| Crystal | Symmetry | Method | K [GPa] |
|---|---|---|---|
| TlAlO2 | Fd-3m | r²SCAN | 107 |